First-principles data

At the r²SCAN level, HfNiRhAu in Pmmm shows an ωp of 2.50 eV, a vF,rms of 4.92 ×10⁵ m/s, a figure of merit ρ0λ of 49.5 ×10⁻¹⁶ Ω m², a lowest Drude plasma frequency of 2.31 eV, an ωp,max of 2.70 eV and a resistivity × MFP along the best axis of 46.9 ×10⁻¹⁶ Ω m².

At the r²SCAN level, Hf3Zr3NiBi2 in P-62m shows an ωp of 3.09 eV, a vF,rms of 3.56 ×10⁵ m/s, a figure of merit ρ0λ of 18.8 ×10⁻¹⁶ Ω m², a lowest Drude plasma frequency of 1.34 eV, an ωp,max of 5.01 eV and a resistivity × MFP along the best axis of 7.24 ×10⁻¹⁶ Ω m².

At the r2SCAN with HSE06 band edges level, a F_O center in benitoite-type BaSi₄O₉ (Wyckoff position 6k (0.4, 0.26, 0.25), at the defect's most favourable chemical potential limit) shows a formation energy in the +1 charge state with the Fermi level at the valence band maximum of -1.35 eV, a formation energy in the 0 charge state with the Fermi level at the valence band maximum of 3.36 eV and a formation energy in the -1 charge state with the Fermi level at the valence band maximum of 6.46 eV.

At the r²SCAN level, Mn₂NbGa in P4/mmm shows a spectral position of the reflectivity minimum of 530 nm and a reflectance R(λ_dip) of 47 %.

At the r2SCAN and r2SCAN+rVV10 level, Sr₂MgAsP in Cmc2₁ shows a largest component of the Pockels tensor of 1.65 pm/V, a maximum n³r of 32.6 pm/V and a highest n³r normalized by the relative permittivity in the field direction of 2.41 pm/V.

At the PBEsol level, Ti₃Cu₄ in I4/mmm (+1% axial strain along [001] at fixed cross-section) shows a lowest optical phonon frequency at Γ (imaginary shown as negative) of 114.7 cm-1.

According to r²SCAN, NdRuSi₂ in P2₁/m has a superconducting gap parameter Δ without local 4f moments of 0.17 meV, a superconducting gap spread without 4f moments of 66 %, a superconducting penetration depth λL (4f moments omitted) of 65 nm, a ξ (no 4f moments) of 410 nm, a renormalized Sommerfeld coefficient γ0(1 + λep) of 5.8 mJ/(K² mol of formula units) and a sum of the spin-up and spin-down DOS at the Fermi energy of 0.42 per eV per atom.

According to r2SCAN+U, LaCu3Pd4O12 in Im-3 has a La 5d partial density of states at the Fermi level per eV per La atom of 0.007, a La 4f partial density of states at the Fermi level per eV per La atom of 0.004, a Cu 3d partial density of states at the Fermi level per eV per Cu atom of 0.045, a Pd 4d partial density of states at the Fermi level per eV per Pd atom of 0.56 and an O 2p partial density of states at the Fermi level per eV per O atom of 0.15.

According to r2SCAN+rVV10, As₂Se₃ in P3̄1c has a perceptual lightness L* of 81, a CIELAB a* of -1, a CIE b* of 0.00 and a chroma in the CIE L*a*b* colour space of 1.

At the r²SCAN level, a P_S center (next to 2 Cu and 1 V) in RbCu₂VS₄ in Ama2 (1 in every 16 substituted) (remark: doubtful: the result may have an error that comes from the set-up or the analysis) shows a maximum local spin moment of 0.226 μ_B.

At the r2SCAN with HSE06 band edges level, the WGe₂/AlGaN₂(0001̄) contact (remark: this method failed its lab check) shows an n-type SBH of 1.25 eV and a p-type SBH of 2.94 eV.

At the r2SCAN+U level, GaCrSbO6 in P42nm (remark: without LO-TO splitting) shows a top zone-centre optical mode of 793 cm-1.

At the r2SCAN+U level, MnVBO₄ in Pnma (remark: the magnetic order is undecided) shows a largest atomic magnetic moment of 4.13 μ_B, a saturation magnetisation μ_0M_s of 0.00 T and a lowest energy among non-FM spin configurations, referenced to FM of -30.8 meV per magnetic atom.

According to HSE06, a Va_F center in Mg₂(SeO₃)F₂ in Pnma (remark: further charges may be stable) has a transition level ε(0/+) measured from the VBM of 5.05 eV, a transition level ε(0/+) measured down from the CBM of 1.76 eV, a transition level ε(−/0) measured from the VBM of 5.33 eV and a transition level ε(−/0) measured down from the CBM of 1.48 eV.

According to r²SCAN, high-temperature clinoenstatite (MgSiO₃) has a shear elastic modulus of 68 GPa and an elastic modulus (E) of 172 GPa. As measured, MgSiO3 (enstatite, orthorhombic pyroxene) has a shear modulus of 75.7 GPa (298 K, isotropic average). As measured, MgSiO3 (phase not stated) has a Young's modulus of 90 GPa (ceramic).

According to r2SCAN with HSE06 band edges, a F_O center in MgGa₄O₇ in C2/c (at (0.1, 0.24, 0.61), Wyckoff 8f, defect E_form minimized over allowed chemical potentials) has a formation energy for EF in the middle of the band gap of -0.23 eV.

At the r²SCAN level, Mg₂GaSi in Amm2 shows a reflectance at 450 nm of 63 %, a reflectance at 550 nm of 53 %, a reflectance at 633 nm of 45 % and a reflectance at 650 nm of 44 %.

According to r2SCAN+rVV10, SrInAlS₄ in Cmcm has a convex hull distance ΔE_hull of 97 meV per atom, an E_coh per atom of 4.35 eV atom⁻¹ and a density of 3.29 g/cc.

At the r²SCAN level, Y₃PbC in Pm3̄m shows a heat of formation of -0.7 eV atom⁻¹.

According to r2SCAN+U, at the ground state's structure, Ba₂LuSi₂O₆F₃ in P4/mmm has an estimated energy separation from the Ce³⁺ 5d state to the conduction band minimum of 0.06 eV.

At the r²SCAN level, Zr4Pt in I4/m shows a hyperbolic bandwidth of 0.00 eV and a ⟨ε2^inter⟩ (800–2500 nm) of 54.

At the r²SCAN level, V₂FeCoIr₂Al₂ in P4̄m2 shows an ωp of 2.89 eV, a vF,rms of 2.83 ×10⁵ m/s, a figure of merit ρ0λ of 17.6 ×10⁻¹⁶ Ω m², a lowest Drude plasma frequency of 2.85 eV, an ωp,max of 2.97 eV and a resistivity × MFP along the best axis of 16.8 ×10⁻¹⁶ Ω m².

At the LDA level, Hf2ZrNi in P4/mmm shows a near-Fermi-level density of states (DOS, window half-width ≈ 0.2 eV) of 0.852 states/eV per atom and an average Fermi velocity of 3.192 10⁵ m/s.

At the r²SCAN level, Sr₂CaAlO₄F in Fmmm shows a Sr rms displacement from equilibrium along a, ⟨u_a²⟩^(1/2), at 298 K of 0.079 angstrom, a r.m.s. amplitude of vibration of strontium parallel to the b axis at 298 K of 0.083 angstrom, an rms displacement of Sr along c at 298 K of 0.079 angstrom, a Ca rms displacement from equilibrium along a, ⟨u_a²⟩^(1/2), at 298 K of 0.072 angstrom, a r.m.s. amplitude of vibration of calcium parallel to the b axis at 298 K of 0.085 angstrom and an rms displacement of Ca along c at 298 K of 0.082 angstrom.